Compound; Space group; Method; Result
matlockite-type PbBrF; -; r²SCAN+rVV10; "unit-cell volume 131.4 Å³; number of formula units Z 2"
MgTi2Ta; Cmmm, #65; PBEsol; "unit-cell volume 144.3 Å³; number of formula units Z 2"
HfTaN3; Ibca, #73; r2SCAN; "unit-cell volume 968.8 Å³; number of formula units Z 16"
MgSc2O4; Fd-3m; rigid-ion Morse (force field); "unit-cell volume (Z = 8) 672.5 Å³; volume per atom 12.01 Å³"
LaCr3O6; C2/m, #12; r²SCAN+U; "unit-cell volume (20 atoms) 254.6 Å³; volume per atom 12.73 Å³"
Cu2PtNi; Cmmm, #65; PBE; "unit-cell volume 102.4 Å³; number of formula units Z 2"
rock-salt CaO; Fm-3m; r2SCAN; "unit-cell volume 111.2 Å³; number of atoms in the cell 8"
wurtzite LiCl; -; MACE-MPA-0+D3(BJ) (machine-learned potential); "unit-cell volume 80.69 Å³; number of atoms in the cell 4"